DFT results

Task: estimate the PBEsol+DMFT result for tetragonal Ba₂CuAuO₄ [P4/mmm] (-1% biaxial strain in the (100) plane).
Answer: calculated band gap 0.00 eV

Task: estimate the HSE06 hybrid DFT result for the (100) facet of monoclinic LuHOSe [P2₁/m] (15.2 Å film).
Answer: calculated band gap 3.24 eV

Q: What does DFT (PBEsol) give for monoclinic MgSn₅Te₆ [C2/m] (remark: doubtful: the gap is so narrow that the bands may be crossed or inverted)?
A: The calculated band gap is 0.11 eV.

Q: What does HSE06 hybrid DFT give for the (101̄1) facet of trigonal BaMg₂P₂O₈ [P3̄] (4.0 Å film)?
A: The calculated band gap is 5.74 eV.

Q: What does DFT (PBEsol) give for Ti3Nb2V2N7 [R3m] (+1.5% biaxial strain in the (0001) plane)?
A: The calculated band gap is 0.00 eV.

Task: estimate the DFT (PBEsol) result for rhombohedral Pb₂TiBiSe₆ [R3̄] (-2% biaxial strain in the (0001) plane).
Answer: calculated band gap 0.00 eV

Task: estimate the r2SCAN meta-GGA result for trigonal Nb₄Ge₂CN [P3̄m1].
Answer: calculated band gap 0.00 eV

Q: What does DD-r2SCANH with spin-orbit coupling give for orthorhombic Zn₄In₂As₃I₅ [Amm2]?
A: The calculated band gap is 2.32 eV.